Simulation summary

formula & space group & case & method & remark & substitution energy [eV] \\
\hline
AgGaTe₂ (silver gallium telluride) & I4̄2d & substitutional Ni impurity at the Ag site (NiAg), 1/8 substitution & GGA-PBEsol & - & 0.6 \\
CaRhGe₂ & C2/m & substitutional Cu impurity at the Rh site (CuRh), 1/8 substitution & SevenNet-0 (machine-learned potential) & - & 1.1 \\
Sr2CaO3 & Fddd & Sb substituting for Ca, 1 in 4 & r²SCAN & doubtful: two programs disagree under PBEsol & 6.7 \\
ScZr₅Ru₄ & P4/mmm & substitutional Na impurity at the Zr site (NaZr) (site 3 of 3), 1/20 substitution & r²SCAN & - & 2.7 \\
CsMnAs & P4/nmm & substitutional Sb impurity at the Mn site (SbMn), 1/8 substitution & DFT-LDA & doubtful: it includes the strain energy of another functional's geometry & 1.2 \\
wurtsalt ZnZrN₂ & - & substitutional P impurity at the N site (PN) (6-fold site), 1/18 substitution & HSE & - & 1.2 \\
YNiIn & P31m & Hf substituting for Y, 1 in 9 & PET-MAD-S 1.6 (machine-learned potential) & - & 0.5 \\
RhPd₇ & Fm3̄m & substitutional Pt impurity at the Rh site (PtRh), 1/4 substitution & r²SCAN & doubtful: it includes the strain energy of another functional's geometry & -0.5 \\
Al₂S₂ClBr & Cm & substitutional Se impurity at the S site (SeS) (site 2 of 2), 1/12 substitution & DFT-LDA & doubtful: it includes the strain energy of another functional's geometry & 0.6 \\
TiSi₂C₃ & Imm2 & substitutional Al impurity at the Si site (AlSi), 1/10 substitution & MS0 & - & 1.5 \\
V₃CrMn & C2/c & substitutional Cu impurity at the Mn site (Cu_Mn), 1/6 substitution & SOGGA & doubtful: it includes the strain energy of another functional's geometry & 1.4 \\
Ga4Al2P3Sb3 & Cm & Ge substituting for Al (next to 2 P and 2 Sb), 1 in 6 & DFT-LDA & doubtful: it includes the strain energy of another functional's geometry & 1.3 \\